Calculated properties

Compound & Space group & Method & Result \\
\hline
Mo2IrNi & Pmmm, orthorhombic & HSE06 & conventional cell volume 54.87 Å³; number of formula units Z 1 \\
La4RhSi3 & Pmm2 & r2SCAN & volume of the unit cell 204.2 Å³; number of atoms in the cell 8 \\